Calculated properties

monoclinic phosphorus(V) chloride (space group P2$_{1}$/c, monoclinic)
functional: HSE06+D3
computed bandgap energy: 4.10 eV

WZ aluminium arsenide
functional: sX-LDA
computed bandgap energy: 2.07 eV
measured: AlAs (zinc blende, F-43m): band gap 2.2 eV (300 K)